Computed values

| Compound | Symmetry | Case | Method | Remark | Result |
|---|---|---|---|---|---|
| tetragonal Ti-Co-Zn compound Ti₄CoZn | P4/mmm | - | r2SCAN+SOC | - | orbital moment per Co atom (M ∥ c) 0.036 μ_B; m_L(Co) with spins along the a direction 0.038 μ_B |
| tetragonal AgTeSe₂ | I4/mmm | - | DFT-r2SCAN | - | mean Bader charge on silver atoms 0.32 e; mean Bader charge on tellurium atoms 0.26 e; mean Bader charge on selenium atoms -0.29 e |
| orthorhombic Ta-Nb-Ir compound TaNb₆Ir | Cmmm | - | DFT-r2SCAN | - | volume-normalised absorption cross-section of a small spherical particle in water over 400–700 nm 12 μm²/μm³; volume-normalised absorption cross-section of a small spherical particle in water over 700–1350 nm 3.0 μm²/μm³ |
| monoclinic C₁₃H₁₃CuN₃O₃ | P2₁ | - | DFT-HSE06 | - | max. abs. magnetic moment per Cu atom (within atomic spheres) 0.72 μ_B |
| orthorhombic InBr₂F | Immm | - | r2SCAN+rVV10 | - | ΔH_f -1.61 eV atom⁻¹ |
| monoclinic lutetium aluminum chloride LuAlCl₆ | C2 | - | PET-OMAD-S+D3(BJ) (machine-learned potential) | - | ΔH_f -1.86 eV atom⁻¹ |
| monoclinic CsC₂AsH₆Se₂ | C2/c | - | DFT-r2SCAN | - | mean Bader charge on cesium atoms 0.83 e; mean Bader charge on carbon atoms -0.40 e; mean Bader charge on arsenic atoms 1.06 e; mean Bader charge on hydrogen atoms 0.06 e; mean Bader charge on selenium atoms -0.73 e |
| orthorhombic FeCoPI | Pmm2 | - | rev-vdW-DF2 | - | D(E) averaged from about 0.2 eV below to about 0.2 eV above E_F 0.588 states/eV per atom; average Fermi velocity 2.870 10⁵ m/s |
| tetragonal copper niobium oxide Cu₆NbO₈ | I422 | - | DFT-r2SCAN | - | ρ 5.25 g/cc; ΔE vs. competing phases 122 meV atom⁻¹; cohesive energy 4.62 eV atom⁻¹; N(E_F) 0.32 per eV per atom |
| triclinic C₂₁H₁₄F₂O₂ | P1̄ | - | r2SCAN+rVV10 | - | electron occupation of the 2p subshell per fluorine atom 5.3; occupied F 2p band center relative to the valence band maximum -6.15 eV |
| tetragonal lutetium nickel arsenide LuNi₄As₂ | P4₂/mnm | - | DFT-r2SCAN | - | L* 75; a* value 3; color parameter b* 5; CIELAB chroma C* 6 |
| monoclinic bismuth cobalt palladium oxide Bi₂CoPdO₆ | P2₁/c | - | r2SCAN+U | - | antiferromagnetic-to-paramagnetic transition temperature 21 K; mean-field transition temperature T_MF 26 K; T_CW -14 K; magnon band width 5.7 meV; largest spin-wave velocity 2.7 km s⁻¹; spin-wave velocity along the slowest direction 1.6 km s⁻¹ |
| ZnGa2Po4 | C2 | - | DFT-PBEsol | - | lattice parameter along the a axis 8.628 Å; b-axis lattice constant 12.14 Å; c-axis lattice parameter 6.106 Å; ρ 7.631 g/cc; mean NN distance 2.733 Å |
| ScZrB4 | Immm | - | DFT-r2SCAN | - | ΔH_f -0.99 eV atom⁻¹ |
| monoclinic Mn-Pt compound Mn₃Pt₇ | C2/m | - | DFT-r2SCAN | - | Mn spin moment magnitude (with SOC) 4.05 μ_B |
| rhombohedral scandium titanium antimonide ScTi₃Sb₄ | R3̄m | - | r2SCAN+rVV10 | - | ρ 6.54 g/cc; ΔE vs. competing phases 80 meV atom⁻¹; cohesive energy 4.40 eV atom⁻¹; N(E_F) 0.66 per eV per atom |
| tetragonal rubidium tetracyanoborate | I4₁/a | - | DFT-r2SCAN | The slope is steeper than 3 meV/K, far beyond any that we have tested, so it's doubtful | binding energy E_b of the Frohlich hole polaron 263 meV; electron Fröhlich polaron binding energy 305 meV |
| cubic potassium calcium zinc fluoride K₄CaZn₃F₁₂ | Im3̄m | - | DFT-r2SCAN | - | energy offset between the first and second valence bands 0.34 eV |
| Co3Ni2 | P4132 | - | DFT-r2SCAN | - | ρ 8.99 g/cc; ΔE vs. competing phases 99 meV atom⁻¹; cohesive energy 4.62 eV atom⁻¹; N(E_F) 0.98 per eV per atom |
| orthorhombic YPTe | Pnma | - | DFT-r2SCAN | - | V/N 24.2 A^3/atom |
| orthorhombic bismuth niobium oxide Bi₃NbO₇ | C222₁ | - | DFT-HSE06 | - | ΔH_f -1.66 eV atom⁻¹ |
| tetragonal hafnium copper silicide HfCuSi | I4/mmm | - | DFT-r2SCAN | - | R at λ = 450 nm 46 %; R at λ = 550 nm 47 %; R at λ = 633 nm 48 %; R at λ = 650 nm 48 % |
| orthorhombic cobalt iron chromium oxide CoFeCrO₄ | Imma | - | r2SCAN+U | - | magnetic moment on the cobalt atom 2.54 μ_B; magnetic moment on the iron atom -3.73 μ_B; magnetic moment on the chromium atom 2.38 μ_B |
| tetragonal gallium chromium tin oxide GaCrSnO₆ | P4₂nm | - | DFT-r2SCAN | - | hull distance 123 meV atom⁻¹; cohesive energy 4.78 eV atom⁻¹; ρ 5.97 g/cc; E_form (SOC) -1.821 eV atom⁻¹ |
| monoclinic thallium copper indium selenide Tl₃CuIn₄Se₈ | P2₁ | - | r2SCAN+rVV10 | - | ΔH_f -0.57 eV atom⁻¹ |
| CdAl4Sb4S | R3m | C on Sb's site, site 3a at 0 0 0.74 | r2SCAN+rVV10 with HSE06 band edges | - | acceptor ionization energy (-1/0) 0.05 eV; (-1/0) acceptor level below the conduction band 1.29 eV |
| monoclinic copper cadmium chloride Cu₃CdCl₈ | C2/m | - | r2SCAN+rVV10 shifted to the HSE06 gap | - | long-wavelength limit of the optical refractive index n_∞ 1.96; ion-clamped dielectric constant 3.85; 589 nm refractive index 2.07; Δn (long-wavelength limit) 0.291; birefringence value (Δn) at λ = 589 nm 0.358; direct-transition absorption onset at α = 1 × 10⁴ cm⁻¹ 2.55 eV |
| monoclinic V₃OF₅ | C2/m | - | r2SCAN+U | - | C11 216 GPa; C12 61.0 GPa; C13 132 GPa; C22 230 GPa; C23 62.4 GPa; C33 197 GPa |
| rhombohedral LiPb (011̄2)/full-Heusler Co₂FeAl (110) interface | - | - | r2SCAN+rVV10 | - | work of separation per unit area 1.85 J/m²; shortest nearest-neighbor distance across the interface 2.53 Å; interfacial contact potential -1.07 eV |
| Si2BAs | I-42d | (101) surface, ending in Si over As, from the bulk band edges | DFT-r2SCAN | - | surface electron affinity 4.49 eV |
| triclinic OsBr₅Cl | P1̄ | - | r2SCAN+rVV10 | - | valence-band density-of-states effective mass 1.8 m₀; effective density of states in the valence band at 300 K 5.9e+19 per cm³; spacing between the uppermost valence band and the next one of like spin 0.21 eV |
| triclinic C₁₂H₁₇ClN₂OS | P1̄ | - | r2SCAN+rVV10 | - | calculated min. direct gap 3.68 eV |